DFT results

PBE+D3(BJ) gives an ultrathin sheet of ordered GaSe0.5S0.5 (double layer, 180° relative rotation, S facing a hollow of the other layer) a binding energy per unit area between the two layers of 0.291 J/m².

LDA predicts that an ultrathin sheet of SnSe2 (parallel-stacked bilayer with Se directly above non-interfacial Se) has a binding energy per unit area between the two layers of 0.230 J/m².